DFT results

Na₂NiGe (Cmcm); r2SCAN meta-GGA; total magnetic moment 0.00 μB per formula unit
RbLuMgSe₃ (Cmcm); r²SCAN+rVV10; net magnetic moment per f.u. 0.00 Bohr magnetons
K₆Yb₃P₅S₂₀ (C2/c); DFT (PBE); magnetic moment 3.00 μB per formula unit
LaV2GeSi (Imma); DFT (PBE); net magnetic moment per f.u. 0.00 Bohr magnetons
CaYO₂(O₂) (Cm); r2SCAN meta-GGA; magnetic moment per formula unit 0.00 μB
Mn₂Co₃NiGe₂ (I4̄2d); r2SCAN meta-GGA; net moment per formula unit 11.00 μB
Y₂MgAl₃ (R3̄m); r2SCAN meta-GGA; total spin moment per formula unit 0.00 μB
Ta3Cu2Si2 (I4/mmm); DFT (PBE); magnetic moment per formula unit 0.00 μB
KZnSb (P63/mmc); HSE06 hybrid DFT; total spin moment 0.00 μB per formula unit
Pd₃In (Pm3̄m); DFT (PBE); total magnetic moment 0.00 μB/formula unit
Sr3RuFe2O9 (P-3m1); DFT-LDA; total magnetic moment 8.51 μB per formula unit
YInO3 (P63cm); r²SCAN+rVV10; magnetic moment 0.00 μB/formula unit
Nb₃O₅ (Cc); r2SCAN meta-GGA; net moment per formula unit 0.00 μB
TlBaPrSc2Se2S4 (Cc); r2SCAN meta-GGA (remark: 4f moments left out); net magnetic moment per f.u. 0.00 Bohr magnetons
ScZr₁₉Sb₁₂N₃Br (P312); r2SCAN meta-GGA; net moment 0.00 μB/formula unit
Ca₂BiVO₆ (Cmc2₁); r2SCAN meta-GGA; magnetic moment per formula unit 0.00 μB
Ho₂MgNi₂ (P4/mbm); r2SCAN meta-GGA (remark: 4f moments left out); total magnetic moment 0.00 μB per formula unit
BaCo₂F₈ (I4/mmm); PBE+U; total spin moment per formula unit 0.00 μB
LiFeS₂ (P1); r2SCAN meta-GGA; magnetic moment per formula unit 0.00 μB
CuIn₂AsS₂ (I4̄m2); r2SCAN meta-GGA; magnetic moment per formula unit 0.00 μB
Mg2Pt3CuBi3 (P3m1); r²SCAN+rVV10; magnetic moment per formula unit 0.00 μB
BiSbTeSe₂ (R3m); r²SCAN+rVV10; total magnetic moment 0.00 μB per formula unit
Ba₃LaSb₃ (R3c); r2SCAN meta-GGA; total magnetic moment 0.00 μB per formula unit
SmCr₂Si₂ (I4/mmm); DFT (PBEsol) (remark: doubtful: the run may have ended in a false, metastable or unconverged electronic or spin state; other calculations of this phase find no net moment); magnetic moment per formula unit 6.14 μB
InF₃ (R3̄c); DFT (PBE); net magnetic moment 0.00 μB/formula unit
Cs₂CaVCl₆ (Fm3̄m); DFT (PBE); magnetic moment per formula unit 0.00 μB
Ti5Si (R32); DFT-LDA; total magnetic moment 0.00 μB/formula unit
V₆CuAu (Pm3̄); DFT-LDA (remark: doubtful); net magnetic moment 0.00 μB/formula unit
BaSrFe₄O₈ (P3̄1m); r2SCAN meta-GGA (remark: not the ground state); total spin moment per formula unit 20.00 μB
YAsTe (P4/nmm); r²SCAN+rVV10; magnetic moment 0.00 μB/formula unit
CaBe₂AsP (Pnma); r2SCAN meta-GGA; net magnetic moment 0.00 μB per formula unit
D03 Fe₃Ge; r²SCAN+rVV10; total spin moment per formula unit 7.08 μB